| compound | symmetry | theory | remark | result |
|---|---|---|---|---|
| YBeO2F | Cmcm | r2SCAN meta-GGA | - | magnetic moment 0.00 μB/formula unit |
| orthorhombic Zr₂Hf₂CoIrSi₄ | C222, #21 | HSE12s | another spin order may be lower | total spin moment 1.89 μB per formula unit |